DFT results

When Sc4Cu2AsPSe4 [C222] is calculated with r2SCAN meta-GGA, the cell volume V is 604.9 Å³ and the number of atoms in the cell is 24. We ran AM05 on Hf3Ti6CN2 [C2/m] and found that its cell volume V (24 atoms) is 353.6 Å³. When V2Fe3NiO8 [C2/m] is calculated with r2SCAN meta-GGA, the cell volume V (28 atoms) is 290.9 Å³. When MnBaF4 [Cmc2_1] is calculated with revPBE+D3, the cell volume V is 399.4 Å³, the number of formula units Z is 4 and the volume per atom is 16.64 Å³. When CoWN2 [P63/mmc] is calculated with r2SCAN meta-GGA, the cell volume V is 77.20 Å³, the number of atoms in the cell is 8 and the volume per atom is 9.650 Å³. When Cu15Al4Sn [P4/mmm] is calculated with r2SCAN meta-GGA, the cell volume V (Z = 1) is 249.2 Å³. When ordered In0.5Ga0.5S [P4/mmm] is calculated with DFT (PBEsol), the cell volume V is 80.73 Å³, the number of atoms in the cell is 4 and the volume per atom is 20.18 Å³. When Bi4Rh [P4/nbm] is calculated with r2SCAN meta-GGA, the cell volume V (Z = 2) is 274.4 Å³ and the volume per atom is 27.44 Å³. When AlV7 [Cmmm] is calculated with PET-OMat-S (machine-learned potential), the cell volume V is 218.6 Å³ and the number of formula units Z is 2. When NbZrO4 [P-4m2] is calculated with MACE-MPA-0 (machine-learned potential), the cell volume V (Z = 1) is 67.84 Å³. When RuTa5 [Cmmm] is calculated with BEEF-vdW, the cell volume V (Z = 2) is 209.6 Å³. We ran DFT (PBE) on rhombohedral TaScPb2O6 and found that its cell volume V (hexagonal axes) is 417.9 Å³ and its number of formula units Z is 3. We ran HSE06 hybrid DFT on Ag2InAu2Sb [P-4m2] and found that its cell volume V is 135.9 Å³ and its number of formula units Z is 1. When GaScCO [P6_3mc] is calculated with DFT (PBEsol), the cell volume V (8 atoms) is 94.33 Å³. We ran PET-OMAD-S+D3(BJ) (machine-learned potential) on CdI2-type MgI2 and found that its cell volume V is 92.99 Å³ and its number of formula units Z is 1. When TaSr6O8 [Fm-3m] is calculated with r2SCAN meta-GGA, the cell volume V (60 atoms) is 1061 Å³. When CuCoSr2 [R3m] is calculated with DFT-LDA, the cell volume V (hexagonal axes, Z = 3) is 322.4 Å³ and the volume per atom is 26.87 Å³. When NiGdBa2O6 [Fm-3m] is calculated with r2SCAN+U, the cell volume V (40 atoms) is 560.0 Å³. When In2Co2Si3 [P-3m1] is calculated with r2SCAN meta-GGA, the cell volume V is 1247 Å³ and the number of atoms in the cell is 77. When Nb2Hf7RbN10 [R-3m] is calculated with r2SCAN meta-GGA, the cell volume V (hexagonal axes) is 732.6 Å³ and the number of atoms in the cell is 60. We ran DFT-LDA on InAu2Ti [Fm-3m] and found that its cell volume V (16 atoms) is 275.4 Å³ and its volume per atom is 17.21 Å³. We ran r2SCAN+U on CaVP2O7 [P-1] and found that its cell volume V is 256.3 Å³ and its number of formula units Z is 2. We ran PET-OMAD-S (machine-learned potential) on SnInCd2Sr [Fmm2] and found that its cell volume V (20 atoms) is 536.1 Å³. When AgRbBr2 [P4/nmm] is calculated with r2SCAN+D3(BJ)-ATM, the cell volume V is 267.6 Å³, the number of atoms in the cell is 8 and the volume per atom is 33.45 Å³. When TaV2MoCN3 [P3m1] is calculated with SevenNet-l3i5 (machine-learned potential), the cell volume V (Z = 1) is 79.27 Å³. When V2O5 [P-1] is calculated with rev-vdW-DF2, the cell volume V (14 atoms) is 183.7 Å³. When Ag2S [P2_12_12_1] is calculated with PET-OMAD-S (machine-learned potential), the cell volume V is 208.3 Å³ and the number of formula units Z is 4. When AgPt [P4/nmm] is calculated with DFT-LDA, the cell volume V (4 atoms) is 61.04 Å³. We ran DFT (PBEsol) on CaSeF6 [C2/m] and found that its cell volume V (Z = 2) is 274.8 Å³. When In2IrSr [Cmcm] is calculated with r2SCAN meta-GGA, the cell volume V (16 atoms) is 388.1 Å³. We ran SevenNet-l3i5 (machine-learned potential) on Pb4AlAu3Sr2 [P-4m2] and found that its cell volume V (10 atoms) is 284.8 Å³ and its volume per atom is 28.48 Å³. When anti-CdCl2-type Cs2O is calculated with DFT (PBE) (remark: doubtful: it relaxed to a cell whose proportions differ from the given one's by over 8%), the cell volume V (hexagonal axes, Z = 3) is 361.7 Å³.